Zn$_{2}$NI in Pnma by HSE → theoretical band gap 2.93 eV
SbPO4 in P21/m by HSE → theoretical band gap 5.46 eV
WO3 in Pm-3m by HSE → theoretical band gap 1.71 eV [measured: WO3 (P21/c): band gap 2.8 eV (approximate)]
Ga$_{4}$Sb$_{3}$Bi in Pmm2, same cell size and shape as In$_{4}$Sb$_{3}$Bi by GGA-PBEsol → theoretical band gap 0.00 eV